DFT results

a Cr3Si/InAlAs2 (110) Schottky junction was studied in r2SCAN with HSE06 band edges (remark: this method failed a lab check: a barrier's change between two contacts on one III–V crystal; this method failed a lab check: a barrier's change between two nitrides or other such compounds on Si or Ge), where its electron Schottky barrier equals 0.19 eV and its hole Schottky barrier equals 1.17 eV.
Within r2SCAN+rVV10 with HSE06 band edges, a Cu (100)/Y3TaO7 (010) Schottky contact (remark: this method failed a lab check: a barrier's change between two metals on one substrate) is found to have an electron Schottky barrier of 2.15 eV and a hole Schottky barrier of 2.91 eV.
a HfN (100)/SiO2 (110) [I-42d] Schottky contact was studied in r2SCAN+rVV10 with HSE06 band edges (remark: this method failed a lab check: a barrier's change between two metals on one substrate), where its electron Schottky barrier equals 2.21 eV and its hole Schottky barrier equals 5.62 eV.
Within r2SCAN+rVV10 with HSE06 band edges, a TiSe2 (0001)/Zr2N2S (0001) Schottky contact (remark: this method failed a lab check: a barrier's change between two metals on one substrate) is found to have an electron Schottky barrier of 1.24 eV and a hole Schottky barrier of 0.190 eV.
Within r2SCAN+rVV10 with HSE06 band edges, P63/mcm Ta5N6(10-12) on P42/mnm GeO2(101), fit 2 (remark: this method failed a lab check: a barrier's change between two metals on one substrate) is found to have an electron Schottky barrier of 0.161 eV and a hole Schottky barrier of 3.59 eV.
Within r2SCAN with HSE06 band edges, a Pd3P/O-terminated diamond (110) Schottky junction (remark: this method failed its lab check) is found to have an electron Schottky barrier of 3.27 eV and a hole Schottky barrier of 2.03 eV.
Ni (001)/Sc2O3 (110) was studied in r2SCAN+rVV10 with HSE06 band edges, where its electron Schottky barrier equals 2.28 eV.
a Cu (111)/GaPO4 (0001) Schottky contact was studied in r2SCAN+rVV10 with HSE06 band edges (remark: this method failed a lab check: a barrier's change between two metals on one substrate), where its electron Schottky barrier equals 2.52 eV and its hole Schottky barrier equals 4.19 eV.
a HoTe (100)/TlInTe2 (211) Schottky contact was studied in r2SCAN+rVV10 with HSE06 band edges (remark: this method failed a lab check: a barrier's change between two metals on one substrate; 4f levels left out), where its electron Schottky barrier equals 0.126 eV and its hole Schottky barrier equals 0.787 eV.
Within r2SCAN+rVV10 with HSE06 band edges, the RhTe2/1L-SnSe2 junction (remark: this method failed a lab check: a barrier's change between two contacts, against spectra) is found to have an electron Schottky barrier of 0.137 eV and a hole Schottky barrier of 1.298 eV.
a RuAl (110)/cubic La2O3 (110) Schottky contact was studied in r2SCAN+rVV10 with HSE06 band edges (remark: this method failed a lab check: a barrier's change between two metals on one substrate), where its electron Schottky barrier equals 2.09 eV and its hole Schottky barrier equals 2.82 eV.
Fd-3m YNi2(100) on Fm-3m SrO(100) was studied in r2SCAN+rVV10 with HSE06 band edges (remark: this method failed a lab check: a barrier's change between two metals on one substrate), where its electron Schottky barrier equals 0.89 eV and its hole Schottky barrier equals 3.89 eV.